Crystal & Space group & Method & Remark & Result \\
\hline
orthorhombic Pa2NHTe2 & No. 72 & r2SCAN & - & sizes of spin moments (with spin-orbit coupling, Pa) 0.60 μB; net spin moment (with spin-orbit coupling) 1.82 μB per formula unit \\
tetragonal Ti4Ru5Ge & No. 123 & r2SCAN & - & interband ε2 (0.5 eV) 20; interband ε2 (0.75 eV) 18; interband ε2 (1 eV) 17; interband ε2 (1.25 eV) 18; interband ε2 (1.5 eV) 24; interband ε2 (2 eV) 34 \\
hexagonal Ca6InN5 & No. 193 & r2SCAN shifted to the HSE06 gap & - & refractive index at 589 nm (across c) 2.66; refractive index at 589 nm (along c) 2.47 \\
tetragonal Pd12Pt3Au & No. 123 & r2SCAN + spin-orbit coupling & - & spin magnetisation 0.24 T \\
cuprostibite (dicopper antimonide) & - & r2SCAN & - & rms displacement along one axis at 298 K (Cu) 0.109 Å; rms displacement along one axis at 298 K (Sb) 0.091 Å \\
orthorhombic MnV2SbO8 & No. 65 & r2SCAN+U & - & gap slope with pressure 13.1 meV/GPa; calculated gap slope with log volume -3.06 eV; log moment slope with log volume 0.47; hydrostatic bulk modulus 233 GPa \\
orthorhombic Ba2SrMg2 & No. 65 & r2SCAN & - & states at the Fermi level per eV per atom of its element (Ba 5d) 1.11; states at the Fermi level per eV per atom of its element (Sr 4d) 1.00 \\
Y3Pt5 & Cmmm & r2SCAN & - & states at Fermi level with spin-orbit coupling 0.33 per eV per atom; cohesive energy with spin-orbit coupling 5.84 eV/atom \\
orthorhombic ordered Zr1.5Ti0.5Pd & No. 38 & LAK & doubtful: it includes the strain energy of another functional's geometry & formation energy -0.36 eV per atom \\
tetragonal LaMgIn5 & No. 123 & r2SCAN & - & quadrupole coupling size (Mg) 1.82 MHz; highest NQR line (Mg) 0.545 MHz \\
orthorhombic Ag2CdSnSe2Te2 & No. 40 & PBEsol & - & volume 30.1 Å³ per atom \\
cubic Zr3InN & No. 221 & MACE-MPA-0 (machine-learned potential) & - & lowest optical phonon at the zone centre (negative if imaginary) 128.5 cm⁻¹ \\